[SevenNet-l3i5 (machine-learned potential)] Mg₂Sn₃O₈ (C2/m): formation energy = -1.92 eV/atom
[r2SCAN meta-GGA] corundum-type Tl₂O₃: free path beyond which half of the heat is carried at 300 K by the Boltzmann equation in r2SCAN = 48.4 nm, share of the heat-carrying phonons' scattering that is by four-phonon collisions at 300 K by the Boltzmann equation in r2SCAN = 6.8 %
[r2SCAN meta-GGA] Ni6PtSb (Fm-3m): unscreened plasma energy of free electrons = 3.86 eV, lowest plasmon = 16.35 eV, plasmonic quality −ε1/ε2 at 633 nm = 0.66, sunlight absorbed by an opaque piece = 31 %, daylight through a 10 nm film = 24 %, mean interband ε2 from 800 to 2500 nm = 61
[r2SCAN+U shifted to the HSE06 gap] SnVSbO6 (P42nm): refractive index at long wavelengths = 2.02, electronic permittivity = 4.10, refractive index at 589 nm = 2.07, birefringence at long wavelengths = 0.111, birefringence at 589 nm = 0.120, onset of direct absorption at 1 per μm = 2.94 eV
[r2SCAN meta-GGA] Zr₂NbPd (P4/mmm), (101) slab, terminated by Nb over Zr and, on the other side, terminated by Zr over Pd: mean surface energy = 1.97 J/m², mean tensile surface stress averaged over directions = 1.2 N/m
[PET-OMat-S (machine-learned potential)] La₆Co₂Ni (P3̄1m): formation energy = -0.12 eV/atom
[HSE06 hybrid DFT] KAuS (Pnma): lowest optical phonon at the zone centre (negative if imaginary) = 20.09 cm⁻¹
[HSE06 hybrid DFT] CaY₂O₄ (Pnma), (001) slab, terminated by O over O and Ca, from the bulk band edges: surface electron affinity = 1.47 eV